DFT results

1. NaICl4 (I4/mcm): r²SCAN+rVV10 volume of the conventional unit cell 648.5 Å³, number of formula units Z 4, volume per atom 27.02 Å³
2. VZrCN (P3m1): SevenNet-0 (machine-learned potential) volume of the conventional unit cell (Z = 1) 44.32 Å³, volume per atom 11.08 Å³
3. Zn2TeSe (P-4m2): DFT-PBEsol volume of the conventional unit cell 103.3 Å³, number of atoms in the cell 4
4. SiTe₂ (P4₁2₁2): DFT-HSE06 (remark: doubtful: two programs disagree under PBEsol) volume of the conventional unit cell 408.7 Å³, number of formula units Z 4
5. FePS3 (C2/m): r²SCAN+rVV10 (remark: not the ground state) volume of the conventional unit cell 386.4 Å³, number of atoms in the cell 20
6. RhIr₂Mg₃ (P4/mmm): MACE-MPA-0 (machine-learned potential) volume of the conventional unit cell 92.11 Å³, number of atoms in the cell 6, volume per atom 15.35 Å³
7. CdZn2SeTe2 (I-4m2): PET-OMAD-S (machine-learned potential) volume of the conventional unit cell 335.4 Å³, number of formula units Z 2
8. Co2Ni3B2 (C2/c): DFT-r2SCAN volume of the conventional unit cell 256.5 Å³, number of formula units Z 4